{"compound": "Fr₃HBr₂", "space_group": "P3̄m1", "method": "DFT-r2SCAN", "unit-cell volume (Z = 1) [Å³]": 277.5, "volume per atom [Å³]": 46.26}